First-principles data

At the r²SCAN+rVV10 level, orthorhombic Cl6MnTe in Pnn2 shows a largest site-resolved magnetic moment of 4.38 Bohr magnetons, a net magnetization of 0.00 T and an energy of the lowest non-ferromagnetic order relative to the ferromagnetic state of -7 meV per magnetic atom. At the r²SCAN+rVV10 level, CsSr5N10 in P4/mmm shows a largest site-resolved magnetic moment of 0.26 Bohr magnetons, a net magnetization of 0.05 T and an absolute value of the spin polarization at E_F of 50 %. According to r2SCAN meta-GGA, hexagonal CuGePr in P-6m2 (remark: 4f moments left out) has a largest site-resolved magnetic moment of 0.06 Bohr magnetons, a net magnetization of 0.04 T and an absolute value of the spin polarization at E_F of 40 %. At the r2SCAN meta-GGA level, orthorhombic CrSi2Ti in Pmn21 shows a largest site-resolved magnetic moment of 2.30 Bohr magnetons, a net magnetization of 0.42 T, an absolute value of the spin polarization at E_F of 38 % and an energy of the lowest non-ferromagnetic order relative to the ferromagnetic state of 27 meV per magnetic atom. According to r²SCAN+U, triclinic Fe2Li3O5 in P-1 has a largest site-resolved magnetic moment of 3.90 Bohr magnetons, a net magnetization of 0.00 T and an energy of the lowest non-ferromagnetic order relative to the ferromagnetic state of -71.9 meV per magnetic atom. At the r2SCAN meta-GGA level, orthorhombic MgRuS4Ti in Imma shows a largest site-resolved magnetic moment of 0.28 Bohr magnetons, a net magnetization of 0.00 T and an absolute value of the spin polarization at E_F of 74 %. According to r²SCAN+U, monoclinic C2FeGaLi2O14Zn6 in Pc has a largest site-resolved magnetic moment of 3.79 Bohr magnetons and an energy of the lowest non-ferromagnetic order relative to the ferromagnetic state of -216 meV per magnetic atom. According to r2SCAN meta-GGA, FeO3 in Pm-3m has a largest site-resolved magnetic moment of 2.08 Bohr magnetons, a net magnetization of 1.12 T, an absolute value of the spin polarization at E_F of 57 % and an energy of the lowest non-ferromagnetic order relative to the ferromagnetic state of 78 meV per magnetic atom. At the r2SCAN meta-GGA level, CrB-type GaSc (remark: the magnetic order is undecided) shows a largest site-resolved magnetic moment of 0.10 Bohr magnetons, a net magnetization of 0.06 T, an absolute value of the spin polarization at E_F of 24 % and an energy of the lowest non-ferromagnetic order relative to the ferromagnetic state of 2 meV per magnetic atom. According to r2SCAN meta-GGA, orthorhombic Co3GaSn2Ta3 in Imm2 (remark: the magnetic order is undecided) has a largest site-resolved magnetic moment of 0.49 Bohr magnetons, a net magnetization of 0.00 T, an absolute value of the spin polarization at E_F of 0.00 % and an energy of the lowest non-ferromagnetic order relative to the ferromagnetic state of 0.0 meV per magnetic atom. According to r²SCAN+rVV10, tetragonal BiSc2 in P4/nmm (remark: the magnetic order is undecided) has a largest site-resolved magnetic moment of 0.36 Bohr magnetons, a net magnetization of 0.07 T, an absolute value of the spin polarization at E_F of 12 % and an energy of the lowest non-ferromagnetic order relative to the ferromagnetic state of 3 meV per magnetic atom. At the r2SCAN meta-GGA level, DyUN2 in R-3m (remark: 4f moments left out) shows a largest site-resolved magnetic moment of 1.73 Bohr magnetons, a net magnetization of 0.00 T, an absolute value of the spin polarization at E_F of 0.00 % and an energy of the lowest non-ferromagnetic order relative to the ferromagnetic state of -23 meV per magnetic atom.